| compound | symmetry | case | functional | remark | result |
|---|---|---|---|---|---|
| calcium zirconate | R3c, #161 | negative charge carriers (e⁻) | r2SCAN + spin-orbit coupling | - | thermoelectric power at 300 K and a carrier density of 1e+18 cm⁻³ -644 μV K⁻¹; thermoelectric power at 300 K and a carrier density of 1e+19 cm⁻³ -446 μV K⁻¹; thermoelectric power at 300 K and a carrier density of 1e+20 cm⁻³ -253 μV K⁻¹; thermoelectric power at 300 K and a carrier density of 1e+21 cm⁻³ -104 μV K⁻¹ |
| Na4PtO4 | C2/m, #12 | - | r²SCAN | - | energy above hull (E_hull) 28 meV/atom; cohesive energy 3.69 eV atom⁻¹; crystal density 4.87 g/cm3; formation energy with SOC -1.326 eV atom⁻¹ |
| Hf2Zn3Ga | Pmm2, #25 | - | r²SCAN | - | closest Zn–Zn contact distance 2.44 Å; nearest-neighbour Zn–Ga distance 2.48 Å; nearest-neighbour Hf–Zn distance 2.90 Å |
| LaPt2GaAl | P4/nmm, #129 | - | r²SCAN | - | reflection dip wavelength λ_dip 390 nm; dip reflectivity R_dip 37 % |
| CdGa4Sb4S | R3m | - | GGA-PBEsol | - | average volume per atom 27.8 Å³ per atom |
| BaIrIn6 | P4/mmm, #123 | - | r²SCAN | - | Fermi-level density of states g(EF) in the presence of SOC 0.37 per eV per atom |
| melilite-type Pr2Be2GeO7 | - | - | r²SCAN | - | K0 157 GPa |
| Mg2Al4Si5O18 | Cccm | Mg on Al's site, site 8k at 0.25 0.25 0.25 | r2SCAN with HSE06 band edges | further charges may be stable | zero-phonon line for electron capture in charge state 0 4.60 eV; Franck–Condon shift for electron capture at charge 0 1.45 eV; avg. phonon energy (e⁻ capture at q = 0) 83 meV; Huang–Rhys factor S (lower bound, electron capture, q = 0) 17.5; classical activation energy for non-radiative electron capture by a centre of charge 0 1.72 eV; luminescence band maximum for radiative capture of an electron by the defect with charge 0 3.15 eV |
| Fe3Pu(BO3)4 | C2 | - | r2SCAN+U shifted to the HSE06 gap | - | n∞ 1.96; ε_inf 3.85; n at 589 nm 2.08; static electronic birefringence 0.103; birefringence at a wavelength of 589 nm 0.178; lowest photon energy with direct absorption coefficient α_dir ≥ 1 μm⁻¹ 2.24 eV |
| Mn2NiCuSb2 | R3m, #160 | - | r²SCAN | - | magnetic moment 1.50 μB per atom |
| PbGeS2 | Amm2, #38 | - | SCAN+rVV10 | - | average volume per atom 22.6 Å³ per atom |
| Fe2(C2O4)(HPO4)2·4H2O | P21/c | - | r2SCAN+U+rVV10 | - | ratio of bulk to shear moduli (K/G) 1.87; longitudinal acoustic velocity 5.22 km/s; S-wave velocity VS 2.92 km/s; mean sound speed 3.25 km/s; ΘD 459 K; minimum phonon thermal conductivity 1.4 W/(m·K) |